| formula | symmetry | system | method | result |
|---|---|---|---|---|
| Ba2Sb2O5 | P21/c | - | r2SCAN | nearest-neighbour bond length d(Sb–O) 1.95 angstrom; nearest-neighbour bond length d(Ba–O) 2.62 angstrom |
| Pb₄CmF₁₁ | R3m, No. 160 | - | r2SCAN shifted to the HSE06 gap | long-wavelength refractive index 1.79; optical dielectric constant 3.20; optical constant n at 589 nm 1.82; birefringence Δn at long wavelengths 0.002; birefringence Δn at 589 nm 0.002; Abbe's number 41 |
| MgCo2O4 | Fd-3m | - | r2SCAN | calculated energy band gap 1.72 eV |
| Sn | I4₁/amd, No. 141 | - | r2SCAN | N(E_F) including spin-orbit coupling 0.57 per eV per atom |
| In₂P₄Sr₃ | Pnnm, No. 58 | indium on the phosphorus site (InP), site 4g at 0.25 0.83 0 | r2SCAN+rVV10 with HSE06 band edges | ZPL (h⁺ capture at q = -1) 0.73 eV; relaxation energy E_rel (hole capture, initial charge -1) 0.27 eV; average vibrational quantum for hole capture by a center of charge -1 20 meV; lower bound on the electron–phonon coupling strength (Huang–Rhys S) for hole capture at defect charge -1 13.7; classical activation barrier to radiationless hole capture at a centre of charge -1 0.20 eV; vertical emission energy for radiative hole capture by the -1 state 0.46 eV |
| NaF (100) on a hexagonal BN (0001) substrate, lattice match 2 | - | - | r2SCAN+rVV10 | work of separation 0.285 J m-2; shortest interfacial contact distance 2.98 angstrom; interface dipole (ID) -0.246 eV |
| C₂GdLiO₆ | C2/c, No. 15 | - | r2SCAN | Gd 5d orbital occupancy per atom 1.1; VBM-referenced center of mass of the occupied Gd 5d partial DOS -4.04 eV; Gd 4f orbital occupancy per atom 7.1; VBM-referenced center of mass of the occupied Gd 4f partial DOS -3.02 eV; C 2p orbital occupancy per atom 1.4; VBM-referenced center of mass of the occupied C 2p partial DOS -6.08 eV |
| Zn₂Zr | P6₃/mmc, No. 194 | - | PBEsol | average DOS within approximately ±0.2 eV of the Fermi level 0.324 states/eV per atom; ħω_p (directional average) 3.132 eV; Drude plasma frequency for light polarized in the basal plane 3.233 eV; c-axis unscreened plasma energy 2.922 eV; ⟨ρλ⟩ (orientational average) 23.18 10⁻¹⁶ Ω m²; ab-plane ρ × λ 21.04 10⁻¹⁶ Ω m² |